## Al6GaNAs6 in Imm2
GFN1-xTB (tight binding) results
unit-cell volume: 564.0 Å³
number of atoms in the cell: 28

## La3ThW6O24 in P1
HSEsol results
conventional cell volume: 992.1 Å³
number of atoms in the cell: 68
volume per atom: 14.59 Å³

## NbW3Ge2Si6 in C2/m
SevenNet-l3i5 (machine-learned potential) results
unit cell volume (24 atoms): 346.4 Å³
volume per atom: 14.43 Å³

## Mo3TiCs2O12 in R3
BEEF-vdW results
conventional cell volume (hexagonal axes): 873.2 Å³
number of formula units Z: 3
volume per atom: 16.17 Å³

## TiLi8O6 in R-3
rigid-ion Morse (force field) results
cell volume (hexagonal axes): 384.7 Å³
number of formula units Z: 3
volume per atom: 8.549 Å³

## Sc2Si4O11 in P-1
rev-vdW-DF2 results
unit cell volume (Z = 1): 248.3 Å³

## Zn5MgBa3Sb6 in P31m
PET-OMat-S (machine-learned potential) results
unit cell volume (15 atoms): 457.4 Å³

## CdW6SiSe6 in P-6
GFN1-xTB (tight binding) results
volume of the unit cell (Z = 1): 283.5 Å³

## MoTaTi2Si4 in Pmm2
GGA-PBEsol results
volume of the unit cell: 118.5 Å³
number of atoms in the cell: 8

## LaTaO4 in I-4m2
GGA-PBE results
unit cell volume (12 atoms): 196.6 Å³

## Al3Ga2In2N7 in Cm
GGA-PBEsol results
unit cell volume (Z = 2): 335.9 Å³
volume per atom: 11.99 Å³

## Au3Ag2Pd5Mg2 in C2/m
EAM (force field) results
unit cell volume: 395.3 Å³
number of atoms in the cell: 24
volume per atom: 16.47 Å³

## NbBiCs4Br3Cl9 in Cm
MACE-MPA-0 (machine-learned potential) results
remark: doubtful: it relaxed to a cell whose proportions differ from the given one's by over 8%
unit cell volume (Z = 2): 1464 Å³

## Zr3Cu4Ge4 in Immm
r²SCAN results
volume of the unit cell (Z = 2): 345.6 Å³

## Fe4Ra2AsP3 in Amm2
LDA results
unit cell volume: 357.5 Å³
number of formula units Z: 2

## VRe7 in P4/mmm
r²SCAN results
unit cell volume (Z = 1): 116.7 Å³